Within r2SCAN+rVV10, Ca2Sc2Sn2O (space group I4/mmm) is found to have a unit cell volume of 319.6 Å³ and a number of atoms in the cell of 14.

Within r2SCAN+rVV10, beta-ZrNI is found to have a unit-cell volume (hexagonal axes, 18 atoms) of 379.1 Å³.

Y4AsN2Se (space group P2/m) was studied in r2SCAN meta-GGA, where its cell volume equals 152.1 Å³ and its number of atoms in the cell equals 8.

Sn2C3Si3 (space group R3m) was studied in PET-OMat-S (machine-learned potential), where its conventional cell volume (hexagonal axes) equals 408.8 Å³ and its number of atoms in the cell equals 24.

LaAuAs (space group P3m1) was studied in DFT-LDA, where its cell volume (3 atoms) equals 67.75 Å³.

Sn3HfO8 (space group C222) was studied in DFT (PBEsol), where its conventional cell volume equals 332.1 Å³, its number of atoms in the cell equals 24 and its volume per atom equals 13.84 Å³.

Ba2Ag4Sn3Bi (space group P-4m2) was studied in GAM, where its cell volume equals 305.0 Å³ and its number of formula units Z equals 1.

Within HSE06 hybrid DFT, L11 AgSbTe2 is found to have a cell volume V (hexagonal axes) of 339.8 Å³ and a number of formula units Z of 3.